YScSe2 [#160] | r2SCAN with the coupling to phonons | Sommerfeld coefficient γ (r2SCAN, SOC-corrected where applicable): 2.93 mJ/(mol K²)
Ca2Pd3 [#71] | r2SCAN with the coupling to phonons | Sommerfeld coefficient γ (r2SCAN, SOC-corrected where applicable): 4.06 mJ/(mol K²)